Calculated properties

Calculations on La2Cu4Zn3Al in P-4m2 with DFT (r2SCAN) yield an imaginary part of the dielectric constant due to interband transitions at 3 eV of 6.6 and an imaginary part of the dielectric constant due to interband transitions at 5 eV of 6.5.
Calculations on Ca3IrZn3 in C2/m with DFT (r2SCAN) yield an imaginary part of the dielectric constant due to interband transitions at 0.5 eV of 83, an imaginary part of the dielectric constant due to interband transitions at 0.75 eV of 39, an imaginary part of the dielectric constant due to interband transitions at 1 eV of 27, an imaginary part of the dielectric constant due to interband transitions at 1.25 eV of 23, an imaginary part of the dielectric constant due to interband transitions at 1.5 eV of 17 and an imaginary part of the dielectric constant due to interband transitions at 2 eV of 13.
With DFT (r2SCAN), we obtain for LaNiZn2Ga in Imm2 an imaginary part of the dielectric constant due to interband transitions at 0.5 eV of 93, an imaginary part of the dielectric constant due to interband transitions at 0.75 eV of 62, an imaginary part of the dielectric constant due to interband transitions at 1 eV of 39, an imaginary part of the dielectric constant due to interband transitions at 1.25 eV of 25, an imaginary part of the dielectric constant due to interband transitions at 1.5 eV of 18 and an imaginary part of the dielectric constant due to interband transitions at 2 eV of 15.
With DFT (r2SCAN), we obtain for Sr2Y2Sn2O in I4/mmm an imaginary part of the dielectric constant due to interband transitions at 0.5 eV of 14, an imaginary part of the dielectric constant due to interband transitions at 0.75 eV of 14, an imaginary part of the dielectric constant due to interband transitions at 1 eV of 10, an imaginary part of the dielectric constant due to interband transitions at 1.25 eV of 10, an imaginary part of the dielectric constant due to interband transitions at 1.5 eV of 12 and an imaginary part of the dielectric constant due to interband transitions at 2 eV of 9.5.
Calculations on MnNp2N3 in Immm with DFT (r2SCAN) yield an imaginary part of the dielectric constant due to interband transitions at 0.5 eV of 25, an imaginary part of the dielectric constant due to interband transitions at 0.75 eV of 17, an imaginary part of the dielectric constant due to interband transitions at 1 eV of 16, an imaginary part of the dielectric constant due to interband transitions at 1.25 eV of 16, an imaginary part of the dielectric constant due to interband transitions at 1.5 eV of 15 and an imaginary part of the dielectric constant due to interband transitions at 2 eV of 9.7.
With DFT (r2SCAN), we obtain for CrSbSe2 in R-3m an imaginary part of the dielectric constant due to interband transitions at 3 eV of 13 and an imaginary part of the dielectric constant due to interband transitions at 5 eV of 6.8.
With DFT (r2SCAN), we obtain for Ti2MnAl in P4/mmm an imaginary part of the dielectric constant due to interband transitions at 3 eV of 27 and an imaginary part of the dielectric constant due to interband transitions at 5 eV of 6.7.
With r2SCAN+rVV10, we obtain for Ba2GaBiSb in Pmmn an imaginary part of the dielectric constant due to interband transitions at 0.5 eV of 2.7, an imaginary part of the dielectric constant due to interband transitions at 0.75 eV of 1.5, an imaginary part of the dielectric constant due to interband transitions at 1 eV of 2.5, an imaginary part of the dielectric constant due to interband transitions at 1.25 eV of 4.4, an imaginary part of the dielectric constant due to interband transitions at 1.5 eV of 8.1 and an imaginary part of the dielectric constant due to interband transitions at 2 eV of 10.